Computed values

Al(OH)2Br·2H2O (space group C2/c), electrons / r2SCAN with spin–orbit coupling / thermoelectric power (TEP) at 600 K with doping of 1e+18 per cubic centimetre -478 μV K⁻¹ / thermoelectric power (TEP) at 600 K with doping of 1e+19 per cubic centimetre -283 μV K⁻¹ / thermoelectric power (TEP) at 600 K with doping of 1e+20 per cubic centimetre -113 μV K⁻¹
rhombohedral Ge$_{3}$I$_{8}$Mn (space group R$\bar{3}$m) / r2SCAN+U+rVV10 / hull distance 3 meV atom⁻¹ / ρ$_{calc}$ 5.04 g cm⁻³ / formation energy E$_{f}$ calculated with spin–orbit coupling (SOC) -0.426 eV atom⁻¹
trigonal Ag$_{2}$Ga$_{2}$LaSr (space group P$\bar{3}$m1), uniaxial strain ε = +1.2% along [11$\bar{2}$0] / DFT-r2SCAN / ρ$_{calc}$ 6.382 g cm⁻³ / average nearest-neighbor distance 2.907 angstrom / minimum first-shell coordination distance d$_{min}$ of Sr 3.432 angstrom
orthorhombic SrSnO$_{3}$(010)/tetragonal Cu$_{2}$CdGeSe$_{4}$(001) junction / r2SCAN+rVV10 with HSE06 band edges / E$_{v}$(SrSnO$_{3}$) - E$_{v}$(Cu$_{2}$CdGeSe$_{4}$) -1.39 eV / E$_{c}$(SrSnO$_{3}$) - E$_{c}$(Cu$_{2}$CdGeSe$_{4}$) 1.35 eV
monoclinic AsCsF$_{6}$Ni (space group C2) / r2SCAN+U / V$_{zz}$(Cs) -8.41 ×10²¹ V/m² / EFG asymmetry parameter η at the Cs site 0.11 / unsigned quadrupole coupling constant (QCC) of Cs 0.698 MHz / position of the highest-frequency peak in the cesium NQR spectrum 0.149 MHz / V$_{zz}$(Ni) -8.45 ×10²¹ V/m² / EFG asymmetry parameter η at the Ni site 0.08
cubic Cu$_{4}$PtTi (space group F$\bar{4}$3m), under +1.5% shear between [110] and [001] / PET-OMat-S (machine-learned potential) / strain-induced change in total energy 0.549 meV atom⁻¹ / shearing stress 0.899 GPa
SrSn2Te3 (space group Immm) / r2SCAN+rVV10 shifted to the HSE06 gap / index of refraction for a-polarized light (589 nm) 5.36 / refractive index for 589 nm light polarised parallel to the b-axis 3.44 / n (E ∥ c, λ = 589 nm) 5.16
monoclinic Ba$_{2}$SiTe$_{4}$ (space group P2$_{1}$/m) / r2SCAN+rVV10 / barium phonon band centre 71 cm-1 / silicon phonon band centre 324 cm-1 / tellurium phonon band centre 87 cm-1
hexagonal Rh$_{3}$Sr$_{5}$ (space group P6$_{3}$/mcm) / DFT-r2SCAN / first-neighbor distance r(Sr–Rh) 3.04 angstrom
tetragonal MnRh$_{2}$Zr (space group P4/mmm), (111)-oriented surface, terminated by MnRh2Zr over MnRh2Zr / DFT-r2SCAN / work function φ 4.46 eV
Zr2Au (space group I4/mmm), (001) surface, ending in Zr over Zr / DFT-r2SCAN / work function φ 3.67 eV
C9H11N3O2S (space group Cc) / r2SCAN+rVV10 / valence-band separation E$_{v1}$ − E$_{v2}$ 0.00 eV
monoclinic O$_{8}$ScSe$_{2}$V (space group P2$_{1}$/c), Mg dopant on a Sc site, growth conditions giving the lowest defect formation energy / r2SCAN with HSE06 band edges (remark: further charges may be stable) / ΔE$_{f}$(q = 0) with the Fermi energy at the VBM 1.72 eV / ΔE$_{f}$(q = -1) with the Fermi energy at the VBM 2.76 eV
NiP4O11 (space group P21/c), (10-1) surface, ending in half a plane of O over half a plane of O, PO, P, PO, half a plane of O, 2 O, half a plane of O, 2 O, O, P, Ni, Ni, P, O, 2 O, 2 O, 2 O, 2 O, PO, P, PO, PO, P, PO, 2 O, 2 O, 2 O and 2 O / r2SCAN+U / surface energy 0.82 J/m^2
monoclinic CaP$_{2}$Pt (space group P2/m) / DFT-r2SCAN / resistivity–mean free path product along the worst axis 129 ×10⁻¹⁶ Ω m²
monoclinic AgCoO$_{6}$Se$_{2}$ (space group P2$_{1}$/c) / r2SCAN+U / shear modulus μ 35 GPa / Young's modulus 92 GPa